Computed values

Formula & Symmetry & Theory & Remark & ΔH$_{mix}$ relative to PbF$_{3}$ (Fm$\bar{3}$m) and PbCl$_{3}$ (Fm$\bar{3}$m) [meV per atom] \\
\hline
PbCl$_{2}$F & No. 139 & HSE06 & doubtful: the cell and its end members may not have kept one structure & -7.891 \\